Computed values

When Ag2SiSeTe2 in Cmc21 is calculated with PET-OMAD-S (machine-learned potential), the arithmetic mean of the Voigt and Reuss shear moduli is 13.32 GPa, the polycrystalline Young's modulus (Hill) is 36.53 GPa, the highest Gamma-point phonon wavenumber of the calculated cell is 384.8 cm-1, the Poisson's ratio (Voigt–Reuss–Hill average) is 0.371, the vL (polycrystal) is 3.341 km/s and the transverse acoustic velocity vT in polycrystalline form is 1.513 km/s.
We ran PET-OMAD-S (machine-learned potential) on Al2SbBi in P-4m2 and found that its arithmetic mean of the Voigt and Reuss shear moduli is 26.39 GPa, its polycrystalline Young's modulus (Hill) is 66.69 GPa, its elastic stiffness constant C11 is 88.24 GPa, its elastic stiffness constant C12 is 19.12 GPa, its elastic stiffness constant C13 is 34.75 GPa and its elastic stiffness constant C33 is 69.25 GPa.